Simulation summary

Crystal	Symmetry	Case	measured	Method	Remark	Result
Cu3V	Pm-3m	-	-	MACE-MPA-0 (machine-learned potential)	-	heat of formation 0.2 eV atom⁻¹
Pt2PdY3	Cmmm	-	-	r²SCAN	-	plasma frequency ωp 6.25 eV; root-mean-square Fermi velocity 7.79 ×10⁵ m/s; ρλ 10.1 ×10⁻¹⁶ Ω m²; lowest plasma frequency ωp 5.91 eV; maximum plasma frequency 6.51 eV; product of bulk resistivity and mean free path (ρ0λ) along the optimal axis 9.26 ×10⁻¹⁶ Ω m²
Nb2Co2O7	C2/m	-	-	r²SCAN+U	-	bandgap pressure coefficient αP -24.6 meV/GPa; calculated slope of Eg versus the natural logarithm of volume 2.20 eV; calculated hydrostatic deformation potential of the lowest direct gap (dE/d ln V) 1.82 eV; logarithmic volume derivative of the magnetic moment 0.04; modulus of hydrostatic compression 89.2 GPa
NiCsF3	R-3m	-	NiCsF3 (P63/mmc): Néel temperature 2.6 K, Curie-Weiss temperature 22 K	r²SCAN+U	-	Néel temperature 52 K; T_MFA 106 K; Weiss temperature -55 K; energy width of the spin-wave spectrum 30 meV; maximum spin-wave velocity 3.8 km s⁻¹; spin-wave velocity along the slowest direction 2.6 km s⁻¹
Ni2MnMg3	Fd-3m	(110) facet	-	r²SCAN	-	surface energy 1.4 J/m^2
TaN on AlGaSb2(001)	-	-	-	r²SCAN with HSE06 band edges	this method failed a lab check: a barrier's change between two contacts on one III–V crystal; this method failed a lab check: a barrier's change between two nitrides or other such compounds on Si or Ge	Schottky barrier to the conduction band 0.34 eV; Schottky barrier to the valence band 0.51 eV
BeP2	P41212	-	-	HSE	-	calculated band gap 2.1 eV
CdSe	R3m	-	CdSe (P63mc): linear thermal expansion coefficient 3.8 10⁻⁶/K (300 K)	r²SCAN+rVV10	-	orientation-averaged linear CTE (200 K) 2.1 ppm/°C; orientation-averaged linear CTE (300 K) 2.7 ppm/°C; orientation-averaged linear CTE (400 K) 2.9 ppm/°C; orientation-averaged linear CTE (500 K) 3.0 ppm/°C; orientation-averaged linear CTE (700 K) 3.1 ppm/°C; orientation-averaged linear CTE (1000 K) 3.1 ppm/°C
GaZnCu2	Fm-3m	-	-	r²SCAN	-	3d-projected electron count per Cu site in the occupied bands 9.8; barycentre of the filled part of the Cu 3d band referenced to the Fermi energy -3.89 eV; 3d-projected electron count per Zn site in the occupied bands 10; barycentre of the filled part of the Zn 3d band referenced to the Fermi energy -8.16 eV; 4s-projected electron count per Ga site in the occupied bands 1.4; barycentre of the filled part of the Ga 4s band referenced to the Fermi energy -7.61 eV
ScLiSi2O6 clinopyroxene	C2/c	(110) facet, top layer O, then Sc, from the bulk band edges	-	HSE	-	surface electron affinity (EA) 1.6 eV
Ge-III	-	holes	-	HSE06 with spin–orbit coupling	-	peak thermoelectric power factor per relaxation time at 300 K 22 ×10¹⁰ W/(m K² s); peak thermoelectric power factor per relaxation time at 600 K 56 ×10¹⁰ W/(m K² s); peak thermoelectric power factor per relaxation time at 900 K 88 ×10¹⁰ W/(m K² s)
FeSO3	Pnma	-	-	r²SCAN+U shifted to the HSE06 gap	-	refractive index for 589 nm light polarised parallel to the a-axis 1.86; refractive index along the b axis at 589 nm 2.00; refractive index along the c axis at 589 nm 1.96
MnZnBi2O6	P4mm	-	-	r²SCAN+U	-	absolute value of the spin moment μS at the Mn site (SOC included) 2.43 μ_B
La8CoIrAu2	P2/m	-	-	r²SCAN	-	La 5d PDOS at EF (states/eV/La atom) 1.22; La 4f PDOS at EF (states/eV/La atom) 0.12; Co 3d PDOS at EF (states/eV/Co atom) 0.30; Ir 5d PDOS at EF (states/eV/Ir atom) 0.14; Au 5d PDOS at EF (states/eV/Au atom) 0.069
AlZn2YMg	I-4m2	-	-	HSE	-	lowest ω_opt(Γ) (< 0 if imaginary) 104.3 cm-1
AgPtBr2F4	C2/m	-	-	r²SCAN	-	width of the energy range where the principal components of Re ε differ in sign 1.14 eV; mean interband ε″ (800–2500 nm) 1.9
InSbSSe2	P3m1	+1% uniaxial strain along [11-20]	-	DFT-LDA	-	conduction-band effective mass 0.18 m0
P6/mmm ThIr5(10-10) on Fm-3m PbSe(111)	-	-	-	r²SCAN+rVV10	-	smallest cross-interface atomic separation 2.39 Å
BiTi3	Pm-3n	-	-	r²SCAN	-	heat of formation -0.2 eV atom⁻¹
wurtzite AlN	-	Li_Al–Y_Al pair	-	PBE0	-	association energy (> 0 is attractive) for (Li_Al–Y_Al)^- from Li_Al^- + Y_Al^0 0.29 eV; association energy (> 0 is attractive) for (Li_Al–Y_Al)^2- from Li_Al^2- + Y_Al^0 0.18 eV
Hf2AgTe2	I4/mmm	-	-	r²SCAN+D4	-	heat of formation -0.5 eV atom⁻¹
ZnRu2Mo	Fm-3m	-	-	r²SCAN	-	atomic volume 14 A^3/atom
ordered Mg0.8Zn0.2Se	R3m	Se_Zn	-	r²SCAN+rVV10 with HSE06 band edges	-	ZPL energy for hole capture by the -1 charge state 2.12 eV; relaxation energy for hole capture in charge state -1 1.08 eV; average vibrational quantum for hole capture by a center of charge -1 15 meV; Huang–Rhys factor S (lower bound, hole capture, q = -1) 71.7; classical hole capture barrier from the configuration coordinate diagram (initial charge -1) 0.25 eV; luminescence peak if a centre of charge -1 captures a hole radiatively 1.04 eV
W2NbTa3C3	P3m1	-	-	r²SCAN+rVV10	-	heat of formation -0.5 eV atom⁻¹
Ta6O13(TeO3)2	P63/m	interstitial Te	-	DD-RSH-CAM	further charges may be stable	(4+/2+) charge transition level above the VBM 2.69 eV; (4+/2+) charge transition level below the CBM 2.59 eV; (2+/0) charge transition level above the VBM 3.30 eV; (2+/0) charge transition level below the CBM 1.99 eV; (0/-) charge transition level above the VBM 3.43 eV; (0/-) charge transition level below the CBM 1.85 eV
T2-Al2MgC2	-	at 300 kelvin	-	r²SCAN	-	lattice contribution to the thermal conductivity 19 W/m-K; κ_lat without phonon-isotope scattering 20 W/m-K; lattice thermal conductivity κL for 100 nm grains 13 W/m-K; lattice thermal diffusivity 7.7 mm²/s; volumetric heat capacity at constant volume 2.53 MJ/(m³ K); anharmonic linewidth/frequency (heat-capacity-weighted, %) 1.5
SrCaZn2	Amm2	-	-	r²SCAN	-	ε1 at 633 nm -9.4; ε2 at 633 nm 7.0
BiSnSbO6	P-31c	Si on Sb's site	-	r²SCAN with HSE06 band edges	further charges may be stable	ZPL energy for electron capture by the 0 charge state 2.85 eV; E_rel (e⁻ capture at q = 0) 1.31 eV; ⟨ħω⟩ (e⁻ capture, initial q = 0) 59 meV; HR factor S, lower limit (e⁻ capture, charge state 0) 22.3; classical barrier for nonradiative electron capture in the 0 charge state 0.45 eV; PL band maximum ħω_max for radiative capture of a CBM electron in charge state 0 1.53 eV
β-HfB2O5	-	-	-	r²SCAN shifted to the HSE06 gap	-	refractive index in the long-wavelength limit 1.89; high-frequency relative permittivity 3.57; refractive index at a wavelength of 589 nm 1.91; long-wavelength refractive-index anisotropy 0.015; birefringence at a wavelength of 589 nm 0.016; Abbe number Vd 66
Y5Gd11O24	C2	-	-	r²SCAN shifted to the HSE06 gap	-	refractive index in the long-wavelength limit 1.94; high-frequency relative permittivity 3.75; refractive index at a wavelength of 589 nm 1.97; long-wavelength refractive-index anisotropy 0.000; birefringence at a wavelength of 589 nm 0.000; Abbe number Vd 42
C12H13NO5	P2_1	-	-	r²SCAN+rVV10	-	average Bader volume of C 8.6 Å³; average Bader volume of H 6.2 Å³; average Bader volume of O 14.6 Å³; average Bader volume of N 14.7 Å³
Ag2SeF6	C2/m	holes	-	HSE06 with spin–orbit coupling	-	peak thermoelectric power factor per relaxation time at 300 K 7.2 ×10¹⁰ W/(m K² s); peak thermoelectric power factor per relaxation time at 600 K 21 ×10¹⁰ W/(m K² s); peak thermoelectric power factor per relaxation time at 900 K 37 ×10¹⁰ W/(m K² s)